Simulation summary

## Sc4O5 [I4/m]
r2SCAN, harmonic, at constant volume results
lattice specific heat at 298 K in the harmonic approximation (r2SCAN): 177.3 J/(mol K)

## Cd6InSb4I3 [R3]
r2SCAN+rVV10, harmonic, at constant volume results
lattice specific heat at 298 K in the harmonic approximation (r2SCAN): 342 J/(mol K)